trigonal LaAlWO$_6$ [P312, No. 149] by r2SCAN meta-GGA -> band gap pressure coefficient 1.9 meV/GPa, calculated volume deformation potential of the band gap a$_V$ -0.28 eV, calculated direct-gap volume deformation potential a$_V$ -0.28 eV, bulk modulus (K) 149 GPa